Computed values

Formula; Space group; Theory; Result
Pt4Si; P4/nmm; DFT (r2SCAN); volume of the unit cell (10 atoms) 153.8 Å³
KLiMg2As2; P4mm; DFT-PBEsol; "cell volume V 147.9 Å³; number of atoms in the cell 6; volume per atom 24.65 Å³"
BaDy2CoO5; Immm; r²SCAN+U; "unit cell volume 248.2 Å³; number of formula units Z 2"
SiGe; Cm; PET-OMat-S (machine-learned potential); unit cell volume (12 atoms) 263.3 Å³
MgRhAl; I4mm; DFT-PBEsol; unit cell volume (6 atoms) 92.34 Å³
TiW2MoS8; P3m1; PBE+D3(BJ); "cell volume (12 atoms) 210.4 Å³; volume per atom 17.53 Å³"
InTaO4; C2/m; DFT (r2SCAN); "unit cell volume (24 atoms) 341.8 Å³; volume per atom 14.24 Å³"
Rb2HfI3Cl3; Fmm2; SevenNet-0 (machine-learned potential); conventional cell volume (36 atoms) 1438 Å³
LiMgLa2Ru2Si4; C222; vdW-DF2; "cell volume 395.3 Å³; number of atoms in the cell 20; volume per atom 19.77 Å³"
C49 TiSi2; Cmcm; DFT (r2SCAN); "cell volume V (12 atoms) 169.9 Å³; volume per atom 14.16 Å³"
LuBiC3N6; R3; hybrid DFT (HSE06); "cell volume V (hexagonal axes) 542.0 Å³; number of formula units Z 3"
SnGeTe2; C2/m; DFT-PBEsol; "cell volume 225.4 Å³; number of atoms in the cell 8"